Computed values

According to r²SCAN+rVV10, TaVTe3 (C2/m, #12) has a bulk over shear modulus of 1.79, a longitudinal sound speed of 2.74 km/s, a transverse sound speed of 1.55 km/s, a mean sound speed of 1.72 km/s, a Debye temperature of 173 K and a minimum lattice thermal conductivity of 0.37 W/(m K). According to r²SCAN+rVV10, C4H9CuNO3 (P21/c) has a bulk over shear modulus of 2.40, a longitudinal sound speed of 3.85 km/s, a transverse sound speed of 1.99 km/s, a mean sound speed of 2.23 km/s, a Debye temperature of 330 K and a minimum lattice thermal conductivity of 1.1 W/(m K). According to r²SCAN+rVV10, C12H12CoO6 (P21/c) has a bulk over shear modulus of 2.34, a longitudinal sound speed of 5.24 km/s, a transverse sound speed of 2.74 km/s, a mean sound speed of 3.06 km/s, a Debye temperature of 433 K and a minimum lattice thermal conductivity of 1.3 W/(m K). According to r²SCAN+rVV10, sodium tantalum chloride (P2_1/c, #14) has a bulk over shear modulus of 1.92, a longitudinal sound speed of 2.66 km/s, a transverse sound speed of 1.47 km/s, a mean sound speed of 1.64 km/s, a Debye temperature of 167 K and a minimum lattice thermal conductivity of 0.36 W/(m K).